Computed values

AgAu$_4$Ba$_2$Si$_3$ (C222), substitutional zinc on the silicon site (5-fold site), 1 in 9 by DFT (PBEsol) => electronic DOS in a window of about ±0.4 eV centered on the Fermi energy 0.387 states/eV per atom
Cu$_2$YAs$_2$Te$_2$O$_4$ (I4/mmm) by SG4 => electronic DOS in a window of about ±0.4 eV centered on the Fermi energy 0.183 states/eV per atom
PdTiMg (P4/nmm), substitutional tantalum on the titanium site, 1 in 8 by HSE12s => electronic DOS in a window of about ±0.4 eV centered on the Fermi energy 0.463 states/eV per atom
La3YIn4 (P4/mmm), Zn substituting for In (8-fold site), 1 in 16 by DFT (PBEsol) => electronic DOS in a window of about ±0.4 eV centered on the Fermi energy 0.724 states/eV per atom